We ran r2SCAN meta-GGA on ordered Hf0.3Zr0.7 [#71] and found that its plasma frequency ω_p is 3.59 eV, its root-mean-square Fermi velocity is 3.24 ×10⁵ m/s, its ρλ is 13.5 ×10⁻¹⁶ Ω m², its minimum plasma frequency is 3.33 eV, its plasma frequency along the direction where it is highest is 3.78 eV and its best-axis ρλ is 11.6 ×10⁻¹⁶ Ω m². When CrRh5Al4 [P4/mmm] is calculated with r2SCAN meta-GGA, the plasma frequency ω_p is 2.88 eV, the root-mean-square Fermi velocity is 2.90 ×10⁵ m/s, the ρλ is 22.2 ×10⁻¹⁶ Ω m², the minimum plasma frequency is 2.26 eV, the plasma frequency along the direction where it is highest is 3.15 eV and the best-axis ρλ is 17.9 ×10⁻¹⁶ Ω m². We ran r2SCAN meta-GGA on LaMnRuAs2 [#119] and found that its plasma frequency ω_p is 2.45 eV, its root-mean-square Fermi velocity is 3.24 ×10⁵ m/s, its ρλ is 28.7 ×10⁻¹⁶ Ω m², its minimum plasma frequency is 2.02 eV, its plasma frequency along the direction where it is highest is 2.64 eV and its best-axis ρλ is 25.0 ×10⁻¹⁶ Ω m². When BaAg3Al2 [#63] is calculated with r2SCAN meta-GGA, the plasma frequency ω_p is 3.40 eV, the root-mean-square Fermi velocity is 4.71 ×10⁵ m/s, the ρλ is 22.2 ×10⁻¹⁶ Ω m², the minimum plasma frequency is 2.95 eV, the plasma frequency along the direction where it is highest is 3.97 eV and the best-axis ρλ is 17.7 ×10⁻¹⁶ Ω m². We ran r2SCAN meta-GGA on BaAg6Sb2 [P4/mmm] and found that its plasma frequency ω_p is 4.32 eV, its root-mean-square Fermi velocity is 8.64 ×10⁵ m/s, its ρλ is 24.1 ×10⁻¹⁶ Ω m², its minimum plasma frequency is 4.31 eV, its plasma frequency along the direction where it is highest is 4.33 eV and its best-axis ρλ is 23.8 ×10⁻¹⁶ Ω m². When Ca2Au5Ga2 [P4/mmm] is calculated with r2SCAN meta-GGA, the plasma frequency ω_p is 6.00 eV, the root-mean-square Fermi velocity is 9.22 ×10⁵ m/s, the ρλ is 13.3 ×10⁻¹⁶ Ω m², the minimum plasma frequency is 4.66 eV, the plasma frequency along the direction where it is highest is 6.57 eV and the best-axis ρλ is 11.2 ×10⁻¹⁶ Ω m². When TlCuTeSe3 [#63] is calculated with r2SCAN+rVV10, the plasma frequency ω_p is 3.28 eV, the root-mean-square Fermi velocity is 5.68 ×10⁵ m/s, the ρλ is 30.5 ×10⁻¹⁶ Ω m², the minimum plasma frequency is 1.56 eV, the plasma frequency along the direction where it is highest is 5.13 eV and the best-axis ρλ is 15.2 ×10⁻¹⁶ Ω m². When PdPt2AgB [#123] is calculated with r2SCAN meta-GGA, the plasma frequency ω_p is 2.37 eV, the root-mean-square Fermi velocity is 5.27 ×10⁵ m/s, the ρλ is 51.9 ×10⁻¹⁶ Ω m², the minimum plasma frequency is 2.26 eV, the plasma frequency along the direction where it is highest is 2.42 eV and the best-axis ρλ is 42.9 ×10⁻¹⁶ Ω m². When TiTaCo2 [#225] is calculated with r2SCAN meta-GGA, the plasma frequency ω_p is 4.36 eV, the root-mean-square Fermi velocity is 3.50 ×10⁵ m/s, the ρλ is 10.5 ×10⁻¹⁶ Ω m² and the current spin polarization is 49 %. When Ba3PtAg [#65] is calculated with r2SCAN meta-GGA, the plasma frequency ω_p is 1.58 eV, the root-mean-square Fermi velocity is 2.85 ×10⁵ m/s, the ρλ is 61.5 ×10⁻¹⁶ Ω m², the minimum plasma frequency is 1.52 eV, the plasma frequency along the direction where it is highest is 1.62 eV and the best-axis ρλ is 58.6 ×10⁻¹⁶ Ω m². When La4Bi2AsSe [#10] is calculated with r2SCAN+rVV10, the plasma frequency ω_p is 3.04 eV, the root-mean-square Fermi velocity is 6.15 ×10⁵ m/s, the ρλ is 32.9 ×10⁻¹⁶ Ω m², the minimum plasma frequency is 2.98 eV, the plasma frequency along the direction where it is highest is 3.10 eV and the best-axis ρλ is 31.8 ×10⁻¹⁶ Ω m². We ran r2SCAN meta-GGA on LaMgNiIn3 [#51] and found that its plasma frequency ω_p is 2.50 eV, its root-mean-square Fermi velocity is 4.51 ×10⁵ m/s, its ρλ is 37.5 ×10⁻¹⁶ Ω m², its minimum plasma frequency is 2.41 eV, its plasma frequency along the direction where it is highest is 2.68 eV and its best-axis ρλ is 33.9 ×10⁻¹⁶ Ω m². We ran r2SCAN+U+rVV10 on KSr3Cu4Cl12 [#155] and found that its plasma frequency ω_p is 0.25 eV, its root-mean-square Fermi velocity is 0.29 ×10⁵ m/s, its ρλ is 262 ×10⁻¹⁶ Ω m², its minimum plasma frequency is 0.17 eV, its plasma frequency along the direction where it is highest is 0.28 eV and its best-axis ρλ is 216 ×10⁻¹⁶ Ω m². We ran r2SCAN meta-GGA on WCo3 [Pmmn] and found that its plasma frequency ω_p is 2.58 eV, its root-mean-square Fermi velocity is 2.18 ×10⁵ m/s, its ρλ is 17.8 ×10⁻¹⁶ Ω m², its minimum plasma frequency is 2.27 eV, its plasma frequency along the direction where it is highest is 2.85 eV and its best-axis ρλ is 14.8 ×10⁻¹⁶ Ω m². When Y3NiSe2 [#71] is calculated with r2SCAN meta-GGA, the plasma frequency ω_p is 1.67 eV, the root-mean-square Fermi velocity is 2.24 ×10⁵ m/s, the ρλ is 45.2 ×10⁻¹⁶ Ω m², the minimum plasma frequency is 0.92 eV, the plasma frequency along the direction where it is highest is 2.02 eV and the best-axis ρλ is 27.6 ×10⁻¹⁶ Ω m². When Nb3Ru4Ga [#166] is calculated with r2SCAN meta-GGA, the plasma frequency ω_p is 2.41 eV, the root-mean-square Fermi velocity is 2.13 ×10⁵ m/s, the ρλ is 20.8 ×10⁻¹⁶ Ω m², the minimum plasma frequency is 1.81 eV, the plasma frequency along the direction where it is highest is 2.66 eV and the best-axis ρλ is 18.0 ×10⁻¹⁶ Ω m².